{"formula": "rhombohedral Cs₅AuAs₂", "sg": "R-3m, No. 166", "xc": "DFT-HSE06", "volume of the conventional unit cell (hexagonal axes) [Å³]": 981.9, "number of atoms in the cell": 24, "volume per atom [Å³]": 40.91}
{"formula": "LiGeNO", "sg": "Pca21", "xc": "DFT-PBEsol", "unit cell volume [Å³]": 174.4, "number of atoms in the cell": 16}
{"formula": "monoclinic HfW₂C₂", "sg": "C2/m, No. 12", "xc": "DFT-PBEsol", "unit cell volume [Å³]": 121.5, "number of atoms in the cell": 10}
{"formula": "SrCa4O5", "sg": "R-3m", "xc": "DFT-HSE06", "unit cell volume (hexagonal axes) [Å³]": 432.9, "number of formula units Z": 3, "volume per atom [Å³]": 14.43}
{"formula": "triclinic NiCr₃Ru₄(BO₃)₈", "sg": "P-1, No. 2", "xc": "DFT-r2SCAN", "volume of the conventional unit cell [Å³]": 356.4, "number of atoms in the cell": 40}
{"formula": "LaAuGe2", "sg": "R-3m", "xc": "PET-OMat-S (machine-learned potential)", "volume of the conventional unit cell (hexagonal axes) [Å³]": 267.4, "number of atoms in the cell": 12}
{"formula": "tetragonal Nb₂Ir₃Zn", "sg": "P4/mmm, No. 123", "xc": "MACE-MPA-0 (machine-learned potential)", "unit-cell volume (Z = 1) [Å³]": 93.15}
{"formula": "orthorhombic CuFe₅Pt₂", "sg": "Cmmm, No. 65", "xc": "DFT-PBE", "volume of the conventional unit cell [Å³]": 208.7, "number of formula units Z": 2}
{"formula": "trigonal Mg₃Cu₂ZnSi₂", "sg": "P3m1, No. 156", "xc": "DFT-r2SCAN", "conventional cell volume [Å³]": 129.4, "number of formula units Z": 1}
{"formula": "tetragonal TiMnTe₈", "sg": "P422, No. 89", "xc": "DFT-HSE06", "remark": "doubtful: it relaxed to a cell whose proportions differ from the given one's by over 8%", "conventional cell volume [Å³]": 306.1, "number of atoms in the cell": 10}
{"formula": "tetragonal SrHfO₃", "sg": "P4/mbm, No. 127", "xc": "DFT-PBE", "cell volume (10 atoms) [Å³]": 139.3}
{"formula": "Ni2Co3Al5", "sg": "P-6m2", "xc": "DFT-PBE", "unit-cell volume (10 atoms) [Å³]": 133.1, "volume per atom [Å³]": 13.31}